DFT results

Within DD-RSH-CAM, a Ti interstitial defect in ferroelectric LiNbO3 [R3c, no. 161] is found to have an emission width at 300 K (hole capture at charge +3) of 0.79 eV.
In on W's site in AgInW2O8 [P2/c] was studied in r2SCAN with HSE06 band edges (remark: further charges may be stable), where its emission width at 300 K (electron capture at charge -1) equals 0.37 eV.